According to DFT (r2SCAN), Au<sub>3</sub>IrY<sub>4</sub> (space group P4/mmm, no. 123) has a C11 of 142 GPa, a C12 of 87.2 GPa, a C13 of 82.2 GPa, a C33 of 140 GPa, a C44 of 37.8 GPa and a C66 of 37.1 GPa.

At the r2SCAN+U level, ReFeMn<sub>2</sub>O<sub>6</sub> (space group P2<sub>1</sub>/c, no. 14) shows a C44 of 57.5 GPa, a C55 of 57.8 GPa, a C66 of 66.7 GPa, a C15 of -8.9 GPa, a C25 of -13.8 GPa and a C35 of 10.9 GPa.